First-principles data

crystal  symmetry  lab value  theory  remark  result
PbZrO3  Imma, No. 74  PbZrO3 (Pbam): electronic permittivity = 4.8, refractive index = 2.18 (at 589 nm, middle principal value)  r²SCAN  has imaginary modes  high-frequency dielectric constant 5.92; refraction index 2.43; double refraction 0.019; R (below E_g) 0.174; electronic polarizability volume 10.5 Å³ per formula unit; frequency of the highest polar LO mode 646 cm^-1
In2(BF4)F  Cm, No. 8  -  r2SCAN and r2SCAN+rVV10  -  high-frequency dielectric constant 7.10; vibrational part of the static dielectric constant 9.40; refraction index 2.66; double refraction 2.435; R (below E_g) 0.206; electronic polarizability volume 20.8 Å³ per formula unit